Computed values

According to r2SCAN + SOC, positive charge carriers (holes) in AgBiF4 (P4/mmm) (remark: The holes are so heavy that they may hop rather than move in bands, which the calculation assumes) has a largest ratio of power factor to scattering time at 300 K of 7.8 ×10¹⁰ W/(m K² s), a largest ratio of power factor to scattering time at 600 K of 8.4 ×10¹⁰ W/(m K² s) and a largest ratio of power factor to scattering time at 900 K of 7.8 ×10¹⁰ W/(m K² s). At the r2SCAN + SOC level, positive charge carriers (holes) in CaBe2P2 (P-3m1) (remark: The undoped crystal's own electrons and holes change the coefficient by 10 μV/K or more up to 10¹⁸ per cm³ at 900 K, and the second set's often at heavier doping and lower temperature too. Those values hang on the gap, and on giving electrons and holes the same relaxation time. r2SCAN usually makes a gap too narrow. HSE06 gives these bands a gap of 1.36 eV) shows a largest ratio of power factor to scattering time at 300 K of 6.2 ×10¹⁰ W/(m K² s), a largest ratio of power factor to scattering time at 600 K of 17 ×10¹⁰ W/(m K² s) and a largest ratio of power factor to scattering time at 900 K of 31 ×10¹⁰ W/(m K² s).